Calculated properties

[DFT (r2SCAN)] calcite-type indium borate, temperature: 300: c-axis lattice thermal conductivity at 300 K from the Boltzmann transport equation with r2SCAN = 16.59 W/m-K
[LAK] Y2PtAg (Fm-3m, cubic): DOS within ~0.2 eV of E_F = 0.620 states/eV per atom, average v_F = 5.684 10⁵ m/s
[DFT (r2SCAN)] cubic calcium fluoride: r2SCAN band gap before spin-orbit correction = 8.03 eV; vs observed: band gap 12.0 eV (approximate value)
[DFT (r2SCAN)] PbO2 (C2/m): ΔE_f = -0.9 eV per atom; vs observed: PbO2 (tetragonal, P42/mnm): formation enthalpy -0.9584 eV/atom (298 K)
[DFT (r2SCAN)] GaCr5Se8 (F-43m): 4s orbital population per Ga atom (occupied states) = 1.1, occupied Ga 4s band center relative to the Fermi level = -8.02 eV, 4p orbital population per Ga atom (occupied states) = 1.7, 3d orbital population per Cr atom (occupied states) = 4.7, occupied Cr 3d band center relative to the Fermi level = -2.36 eV, 4p orbital population per Se atom (occupied states) = 4.6
[DFT (r2SCAN)] Ca2Pd12Si7 (P-3): (ρλ)_max (worst transport axis) = 36.3 ×10⁻¹⁶ Ω m²
[DFT (r2SCAN)] (110) ordered NaCl0.8Br0.2 surface (C2/m, monoclinic), 15.1 Å thick layer: surface electron affinity (EA) = 1.5 eV
[r²SCAN+rVV10] amorphous As29Ge19Si11Se41 (remark: a learned potential made the glass; this method failed its lab check; its conductivities tend to be low): Allen-Feldman thermal conductivity at 100 K = 0.146 W/m-K, Allen-Feldman thermal conductivity at 150 K = 0.157 W/m-K, Allen-Feldman thermal conductivity at 200 K = 0.161 W/m-K, Allen-Feldman thermal conductivity at 250 K = 0.163 W/m-K, Allen-Feldman thermal conductivity at 400 K = 0.166 W/m-K, Allen-Feldman thermal conductivity at 500 K = 0.167 W/m-K